Computed values

- Sc$_2$GeTe$_4$ (C2/m): r²SCAN unit cell volume (14 atoms) 420.7 Å³, volume per atom 30.05 Å³
- K$_4$AgAuBiSb (Cm): GGA-PBE cell volume V 574.1 Å³, number of formula units Z 2
- SrAu$_2$Sn$_2$ (P4/nmm): PBEsol+D3(BJ) conventional cell volume (Z = 2) 235.9 Å³
- Mo$_3$Fe$_3$SiP$_2$ (P$\bar{6}$2m): r²SCAN volume of the unit cell (Z = 1) 112.5 Å³
- Na$_3$Cu$_4$Se$_4$ (P2/m): GGA-PBEsol unit cell volume (11 atoms) 213.3 Å³, volume per atom 19.39 Å³
- LaIn3 (Pm-3m): PBE+D3 conventional cell volume (4 atoms) 106.4 Å³
- BiSbSe$_2$Te (P2$_1$/m): PBEsol+D3(BJ) volume of the conventional unit cell 276.8 Å³, number of formula units Z 2
- MgZnNi$_4$O$_8$ (I$\bar{4}$): rSCAN unit cell volume 274.1 Å³, number of formula units Z 2, volume per atom 9.790 Å³
- AgAlS$_2$ (R$\bar{3}$m): HSE cell volume (hexagonal axes, Z = 3) 237.2 Å³
- IrRh2Ga3 (P4/mmm): HSE unit cell volume (Z = 1) 81.50 Å³
- Hg$_4$O$_2$BrF (C2): r2SCAN+D4 volume of the conventional unit cell (32 atoms) 737.6 Å³
- TaRu3 (Pm-3m): MACE-MPA-0 (machine-learned potential) volume of the unit cell (4 atoms) 60.15 Å³, volume per atom 15.04 Å³
- MgLi$_2$SiTe$_4$ (I$\bar{4}$2m): optB88-vdW cell volume (16 atoms) 492.5 Å³
- CoIn$_2$ (Fddd): r²SCAN unit-cell volume (Z = 16) 887.0 Å³
- Ge$_5$Sn (I$\bar{4}$m2): GFN1-xTB (tight binding) unit cell volume (Z = 2) 306.1 Å³, volume per atom 25.51 Å³
- Rb$_6$MnCl$_8$ (Fm$\bar{3}$m): r2SCAN+U+rVV10 unit cell volume (60 atoms) 2123 Å³
- CdNiPd$_2$O$_6$ (Cmmm): r2SCAN+U unit cell volume 219.6 Å³, number of formula units Z 2
- Ta$_3$Nb$_2$CN$_4$ (P3m1): r²SCAN unit cell volume (Z = 1) 109.3 Å³, volume per atom 10.93 Å³
- YScFe$_4$ (F$\bar{4}$3m): r²SCAN cell volume V 374.9 Å³, number of formula units Z 4, volume per atom 15.62 Å³
- Li$_2$CdSnSi$_2$ (R3m): GGA-PBE volume of the unit cell (hexagonal axes, 18 atoms) 374.5 Å³
- SrHfB2C2 (P-3m1): r²SCAN unit cell volume (6 atoms) 62.43 Å³
- Sc$_2$CSb (P6$_3$/mmc): HSE volume of the unit cell 142.8 Å³, number of atoms in the cell 8
- ZrSi3O8 (C2/m): rigid-ion Morse (force field) volume of the unit cell 224.7 Å³, number of formula units Z 2
- PbAsSe (Pnna): r2SCAN+rVV10 unit-cell volume 696.2 Å³, number of atoms in the cell 24
- SnGeO$_4$ (P$\bar{4}$2$_1$m): SevenNet-0+D3(BJ) (machine-learned potential) unit cell volume 131.3 Å³, number of atoms in the cell 12
- Mg3SbN (Pm-3m): r2SCAN+rVV10 cell volume V (Z = 1) 81.35 Å³, volume per atom 16.27 Å³
- Pd$_2$GeSb (P2$_1$/m): r²SCAN unit cell volume 148.2 Å³, number of atoms in the cell 8
- Pd$_4$NiCuSn$_2$ (Pmmm): GGA-PBEsol volume of the unit cell (8 atoms) 118.7 Å³
- SnSi$_5$ (P3m1): r²SCAN unit cell volume 133.9 Å³, number of formula units Z 1, volume per atom 22.31 Å³
- La2GaAl2Sb (P-6m2): TM cell volume 147.5 Å³, number of formula units Z 1
- PbTe (P6$_3$/mmc): r²SCAN cell volume 141.0 Å³, number of formula units Z 2, volume per atom 35.25 Å³
- MgCdSe$_2$ (R$\bar{3}$m): PET-MAD-S 1.6 (machine-learned potential) volume of the conventional unit cell (hexagonal axes) 260.7 Å³, number of atoms in the cell 12, volume per atom 21.73 Å³